{"compound": "tetragonal LiCoGa₅", "space_group": "P4/mmm, #123", "method": "r²SCAN", "cell volume (7 atoms) [Å³]": 105.8}
{"compound": "monoclinic Cd₂InBi₅", "space_group": "Cm, #8", "method": "r2SCAN+rVV10", "unit cell volume [Å³]": 486.2, "number of formula units Z": 2, "volume per atom [Å³]": 30.39}